First-principles data

DFT (PBE) predicts that tetragonal Ru2CaPbO6 (I-42m) has a unit cell volume of 243.3 Å³, a number of atoms in the cell of 20 and a volume per atom of 12.17 Å³.

r2SCAN meta-GGA predicts that rhombohedral TiMgF6 (R-3) has a unit cell volume (hexagonal axes) of 317.5 Å³ and a number of formula units Z of 3.

r2SCAN meta-GGA gives rhombohedral HgIr3La2 (R-3m) a unit cell volume (hexagonal axes, 18 atoms) of 363.3 Å³.

EAM (force field) gives Fe2CoCu (Cmmm) a unit cell volume of 93.53 Å³, a number of atoms in the cell of 8 and a volume per atom of 11.69 Å³.

DFT (PBE) gives monoclinic NbScO4 (P2_1) a unit cell volume of 133.8 Å³ and a number of formula units Z of 2.

DFT (PBE) gives orthorhombic TiSiO4 (Cmmm) a unit cell volume of 112.2 Å³ and a number of formula units Z of 2.

WC gives Cd3BeSSe3 (P3m1) a unit cell volume (8 atoms) of 195.8 Å³ and a volume per atom of 24.48 Å³.

PET-OMat-S+D3(BJ) (machine-learned potential) predicts that rhombohedral ZnCd2CaTe4 (R3m) has a unit cell volume (hexagonal axes, Z = 3) of 834.5 Å³.

r2SCAN meta-GGA predicts that orthorhombic CSi2Ge (Pmn2_1) has a unit cell volume of 123.0 Å³, a number of formula units Z of 2 and a volume per atom of 15.38 Å³.

r2SCAN+rVV10 gives TlSbO2 (C2/c) a unit cell volume of 318.2 Å³ and a number of formula units Z of 4.

r2SCAN meta-GGA predicts that cubic TaIrBa2O6 (Fm-3m) has a unit cell volume of 534.8 Å³ and a number of formula units Z of 4.

r2SCAN+U+rVV10 gives monoclinic CrPb2KBr8 (P2/m) a unit cell volume (12 atoms) of 396.2 Å³.

r2SCAN meta-GGA gives Ta2Ru4BeAs (P4/mmm) a unit cell volume of 113.4 Å³ and a number of atoms in the cell of 8.

r2SCAN meta-GGA gives orthorhombic Bi4TlO4Cl7 (C222_1) a unit cell volume of 1389 Å³, a number of atoms in the cell of 64 and a volume per atom of 21.71 Å³.

r2SCAN+rVV10 gives BiSbS3 (Pnma) a unit cell volume (Z = 4) of 496.2 Å³.

rev-vdW-DF2 predicts that triclinic MoTe3SeI (P-1) has a unit cell volume (12 atoms) of 372.2 Å³.

BEEF-vdW gives orthorhombic ordered Cu2Zn0.5Cd0.5GeSe4 (Amm2) a unit cell volume of 765.7 Å³ and a number of atoms in the cell of 32.

DFT (PBEsol) predicts that orthorhombic TlNaO (Pmmn) has a unit cell volume of 116.7 Å³ and a number of formula units Z of 2.

WC gives cubic InF3 (Fm-3m) a unit cell volume (Z = 4) of 159.1 Å³ and a volume per atom of 9.942 Å³.

r2SCAN+rVV10 predicts that tetragonal ZnHgS2 (I-42d) has a unit cell volume of 354.9 Å³ and a number of formula units Z of 4.

LAK gives tetragonal GeZrO3 (P4mm) a unit cell volume (Z = 1) of 72.85 Å³ and a volume per atom of 14.57 Å³.

r2SCAN meta-GGA predicts that Sr3Mg2As4 (C2/m) has a unit cell volume of 479.0 Å³ and a number of atoms in the cell of 18.

PET-OMat-S (machine-learned potential) gives orthorhombic Al3TiNiCoRh2 (Amm2) a unit cell volume of 211.6 Å³, a number of formula units Z of 2 and a volume per atom of 13.22 Å³.

r2SCAN meta-GGA predicts that rhombohedral Sc7O3N4 (R3) has a unit cell volume (hexagonal axes, Z = 3) of 469.6 Å³.

r2SCAN+D4 gives LaOBr (P4/nmm) a unit cell volume (Z = 2) of 128.6 Å³.

DFT-LDA gives tetragonal GeGaSbS4 (I-4m2) a unit cell volume of 284.5 Å³ and a number of atoms in the cell of 14.

DFT (PBEsol) predicts that monoclinic KBrF2 (C2/m) has a unit cell volume of 186.2 Å³ and a number of atoms in the cell of 8.

revPBE predicts that TlAlAs2 (P4/mmm) has a unit cell volume (Z = 1) of 96.50 Å³ and a volume per atom of 24.12 Å³.

DFT (PBEsol) gives monoclinic Lu4Te3O4 (C2/m) a unit cell volume of 422.8 Å³ and a number of atoms in the cell of 22.

PET-OMat-S (machine-learned potential) gives rhombohedral AlGaIr4Be2 (R-3m) a unit cell volume (hexagonal axes) of 302.1 Å³ and a number of formula units Z of 3.

DFT (PBEsol) predicts that orthorhombic WNbGeSi3 (Amm2) has a unit cell volume of 171.3 Å³ and a number of formula units Z of 2.

PET-OMat-S (machine-learned potential) predicts that rhombohedral ordered In0.25Ga0.75As0.5Sb0.5 (R3m) has a unit cell volume (hexagonal axes, 24 atoms) of 682.9 Å³.